r²SCAN predicts that Y₃Ni₂In₄ [P6̄] has a conventional cell volume of 194.6 Å³ and a number of formula units Z of 1.
GGA-PBEsol predicts that KScF4 [Cmcm] has a conventional cell volume of 403.4 Å³ and a number of formula units Z of 4.
GGA-PBEsol predicts that BaMgSO [Cmcm] has a conventional cell volume (16 atoms) of 317.4 Å³.
GGA-PBEsol predicts that Ag₅Sn₂ [P1̄] has a conventional cell volume of 131.0 Å³ and a number of formula units Z of 1.
r²SCAN gives PbAl2ZrO6 [I-42m] a conventional cell volume (Z = 2) of 206.9 Å³.
HSE predicts that AgCd₂AlTe₄ [I4̄2m] has a conventional cell volume (16 atoms) of 528.8 Å³.
GGA-PBE gives tetragonal magnesium fluoride a conventional cell volume of 68.28 Å³ and a number of formula units Z of 2.
PET-OMAD-S (machine-learned potential) predicts that Mg₃RuPd₂Sn₃ [P6̄2m] has a conventional cell volume of 162.8 Å³ and a number of formula units Z of 1.
r²SCAN gives ordered Sr₀.₆₂₅Ca₀.₃₇₅ [P4/mmm] a conventional cell volume (8 atoms) of 411.3 Å³ and a volume per atom of 51.41 Å³.
r2SCAN+D3(BJ) predicts that bismuth disulfide [C2/m] has a conventional cell volume (Z = 4) of 320.0 Å³.
HSE predicts that PuRh₃ [Pm3̄m] has a conventional cell volume of 62.75 Å³ and a number of formula units Z of 1.
GGA-PBEsol predicts that Au₃Bi₅Sb [P31m] has a conventional cell volume of 234.5 Å³, a number of atoms in the cell of 9 and a volume per atom of 26.05 Å³.